Formula & Symmetry & Functional & Cell volume (Z = 3) [Å³] \\
\hline
WRuAl & P3112 & HSE06 & 129.7 \\